Compound & Space group & Theory & Result \\
\hline
Pd2PtNi5 & Cmmm & MACE-MPA-0 (machine-learned potential) & volume of the conventional unit cell (16 atoms) 204.2 Å³ \\
cubic Zr₂MoAu & Fm-3m, #225 & EAM (force field) & unit cell volume 326.1 Å³; number of atoms in the cell 16; volume per atom 20.38 Å³ \\
cubic TmNi₄Zn & F-43m, #216 & r²SCAN & conventional cell volume 313.0 Å³; number of formula units Z 4 \\
Ca2CuO3 & Immm & MS-B86bl & unit cell volume 155.6 Å³; number of formula units Z 2 \\
fcc Cu & - & GGA-PBEsol & volume of the unit cell 45.34 Å³; number of atoms in the cell 4 \\
CdHgTe2 & Cm & SevenNet-0+D3(BJ) (machine-learned potential) & cell volume V 560.5 Å³; number of atoms in the cell 16; volume per atom 35.03 Å³ \\
monoclinic Hf₃ZrSe₅Te₃ & Pm, #6 & r²SCAN+rVV10 & unit cell volume 331.1 Å³; number of formula units Z 1 \\
G-phase MnAl₁₂ & - & rMS-RPBEl & volume of the conventional unit cell 417.0 Å³; number of formula units Z 2; volume per atom 16.04 Å³ \\
rhombohedral LiCoTe₂ & R-3m, #166 & PET-OMAD-S (machine-learned potential) & unit cell volume (hexagonal axes) 246.1 Å³; number of formula units Z 3; volume per atom 20.51 Å³ \\
cubic SnTiF₆ & Fm-3m, #225 & SevenNet-0 (machine-learned potential) & cell volume V 637.1 Å³; number of formula units Z 4 \\
trigonal BaSr₂Cu₂Cd₂P₄ & P-3, #147 & HSE & volume of the unit cell 761.0 Å³; number of formula units Z 3 \\
hexagonal MoSSe & P-6m2, #187 & DFT-LDA & unit cell volume 109.1 Å³; number of formula units Z 2; volume per atom 18.19 Å³ \\